Simulation summary

At the HSE06 hybrid DFT level, Ni7Ge (P-6m2, no. 187) (+1.2% biaxial strain in the (0001) plane) shows a total magnetic moment per atom of 0.6 μB/atom.
According to r2SCAN+U, Sr2MnMoO6 (P1, no. 1) has a total magnetic moment per atom of 0.0 μB/atom.
At the r2SCAN meta-GGA level, VO (C2/m) shows a total magnetic moment per atom of 0.0 μB/atom.
According to r2SCAN meta-GGA, Sr6La3Cu3Ti3O20 (Cm) has a total magnetic moment per atom of 0.0 μB/atom.
At the r2SCAN-L level, Fe3CoPt4 (C2/m) shows a total magnetic moment per atom of 1.5 μB/atom.
According to r2SCAN+U, PbCo2(HPO3)3 (Cm, no. 8) has a total magnetic moment per atom of 0.0 μB/atom.
At the r2SCAN meta-GGA level, Mn3Ga2Ge (Amm2, no. 38) (remark: the magnetic order is undecided) shows a total magnetic moment per atom of 0.0 μB/atom.
According to r2SCAN meta-GGA, Na3Rh3PuS8 (R-3m, no. 166) has a total magnetic moment per atom of 0.0 μB/atom.